DFT results

Crystal; Symmetry; System; Functional; Remark; Result; experiment
magnesium molybdenum oxide Mg2Mo3O8; P63mc; niobium incorporated on the molybdenum sublattice; r2SCAN with HSE06 band edges; -; "donor level (+/0) above E_v 0.75 eV; donor level (+/0) below E_c 1.16 eV; acceptor level (0/−) above E_v 1.40 eV; acceptor level (0/−) below E_c 0.50 eV"; -
Pt5Se4; P21/c; -; optB88-vdW; -; formation enthalpy -0.30 eV per atom; formation enthalpy -242.7 kJ/mol (monoclinic, 298 K)
Hf2TaInC2; P63/mmc; -; r2SCAN; metallic, and in good metals electrons carry most of the heat; "κ_e (Wiedemann–Franz, 300 K) 42 W/(m K); B/G 1.43; compressional wave velocity 5.22 km/s; shear-wave speed c_s 3.14 km/s; average sound velocity 3.47 km/s; Debye temperature 417 K; κ_ph,min 1.0 W/(m K)"; -
K2HfTeSe2; Cmcm; -; r2SCAN+rVV10 shifted to the HSE06 gap; -; "computed absorption edge offset above E_g 0.47 eV; E_onset (direct absorption, α = 10/μm) 2.38 eV; α_direct at λ = 589 nm 0.77 per μm; theoretical maximum power conversion efficiency of a 0.5 μm thick solar cell from direct absorption 18.0 %"; -
Co3NP; Cmcm; -; MACE-MPA-0 (machine-learned potential); without LO-TO splitting; ω_max(Γ) 442 cm⁻¹; -
Sr-Ag-Al compound Sr3Ag8Al3; C2/m; -; r2SCAN; -; "4d orbital population per Ag atom (occupied states) 9.8; centroid of the occupied Ag 4d PDOS (E_F = 0) -5.15 eV; 3p orbital population per Al atom (occupied states) 2.8; centroid of the occupied Al 3p PDOS (E_F = 0) -2.43 eV"; -
NbS2; R-3m; -3% uniaxial strain along [11-20]; PBEsol+DMFT; -; "largest long-lived d-shell local moment in the paramagnetic state 0.133 μ_B; maximum short-time (τ = 0) d-shell moment 1.674 μ_B; m*/m_band 1.104"; -
yttrium nickel zinc silicide YNiZnSi2; I-4m2; (100) face, d_slab = 7.8 Å; PBEsol; -; vacuum work function 4.25 eV; -
Li2In3Ge3; P-6m2; -; r2SCAN; -; computed energy gap 0.00 eV; -
InScCu4; F-43m; -; vdW-DF2; -; average DOS within approximately ±0.2 eV of the Fermi level 0.119 states/eV per atom; -
Na2KSbSe4; I-42m; -; r2SCAN+rVV10 shifted to the HSE06 gap; -; "n_∞ 2.17; high-frequency relative permittivity 4.71; refractive index at 589 nm 2.33; long-wavelength Δn 0.056; birefringence at a wavelength of 589 nm 0.062; E_onset (direct absorption, α = 1/μm) 2.94 eV"; -
yttrium tin selenide Y2SnSe4; Fd-3m; -; r2SCAN+rVV10; -; "B/G 9.17; compressional wave velocity 3.50 km/s; shear-wave speed c_s 1.08 km/s; average sound velocity 1.23 km/s; Debye temperature 117 K; κ_ph,min 0.32 W/(m K)"; -
NiH4I2O10·6H2O; P21/c; -; r2SCAN+rVV10; -; computed energy gap 1.61 eV; -
niobium palladium arsenide Nb9PdAs7; P-6; -; r2SCAN; -; "mean Bader charge on niobium atoms 0.97 e; mean Bader charge on palladium atoms -0.57 e; mean Bader charge on arsenic atoms -1.16 e"; -
sinoite (Si2N2O); -; aluminum incorporated on the silicon sublattice complexed with the nitrogen vacancy; r2SCAN; "Al_Si–v_N(+2) can rearrange into a lower defect; Al_Si–v_N can rearrange into a lower defect"; metastable double donor level (2+/+) above E_v 0.46 eV; -
C10H15ClN4O4; P21; -; r2SCAN+rVV10; -; "2p orbital population per N atom (occupied states) 2.9; centre of gravity of the occupied N 2p states with respect to the top of the valence band -5.69 eV; 3p orbital population per Cl atom (occupied states) 5.1; centre of gravity of the occupied Cl 3p states with respect to the top of the valence band -3.15 eV"; -
In2Cu2Te3S; C2; -; r2SCAN + SOC; The undoped crystal's own electrons and holes change the coefficient by 10 μV/K or more up to 10¹⁸ per cm³ at 600 K and up to 10¹⁹ at 900 K, and the second set's often at heavier doping and lower temperature too. Those values, of which some even have their sign reversed, hang on the gap, and on giving electrons and holes the same relaxation time. r2SCAN usually makes a gap too narrow. HSE06 gives these bands a gap of 0.85 eV; "thermoelectric power of the undoped crystal at 300 K with density-of-states scattering -566 μV/K; thermoelectric power of the undoped crystal at 600 K with density-of-states scattering -272 μV/K; thermoelectric power of the undoped crystal at 900 K with density-of-states scattering -179 μV/K"; -
Na(110)/CaTiO3(001); -; -; r2SCAN+rVV10; this method failed a lab check: a work of adhesion's change between two substrates; "interfacial work of separation 0.70 J m⁻²; adhesion work (no more than twice the surface energy of the metal) 0.53 J m⁻²; Young contact angle θ_Y 0 °"; -
AgHg2BSe4; I-4; +1.6% biaxial strain in the (001) plane; r2SCAN; without LO-TO splitting; ω_max(Γ) 521 cm⁻¹; -
bismuth copper nickel sulfide BiCuNiS3; P212121; temperature: 600 K; r2SCAN; -; "cubic-to-harmonic force ratio in percent at classical thermal displacements 28; Γ_4ph as a percentage of Γ_total for heat-carrying phonons 16; Wigner coherence term as a percentage of total κ_L 15"; -
MgCuGe2O6; C2/c; -; r2SCAN; -; computed direct band gap 0.90 eV; -
Hf-Ru-In compound HfRu2In2; I4/mmm; -; r2SCAN; -; net magnetization 0.00 Bohr magnetons per atom; -
SnGeSe2; Pmc21; temperature: 600 K; r2SCAN+rVV10; -; "median group velocity of heat-carrying phonons along the direction of highest thermal conductivity 1.3 km/s; median τ of heat-carrying phonons along the κ_max direction 3.5 ps"; -
beryllium aluminum gallium telluride BeAlGaTe4; P1; superlattice with a 2 + 2 repeat; HSE06; -; computed energy gap 1.76 eV; -